{"formula": "tetragonal K2MgZnF6", "sg": "P4/mmm, No. 123", "xc": "r2SCAN meta-GGA", "DOS effective mass md* of the conduction band [m_0]": 0.55, "Nc at 300 K [per cm³]": 1e+19, "energy of the next conduction band above the lowest one [eV]": 3.66, "effective mass (holes) [m_0]": 2.2, "valence-band density-of-states effective mass [m_0]": 3.7, "effective DOS Nv (T = 300 K) [per cm³]": 1.8e+20}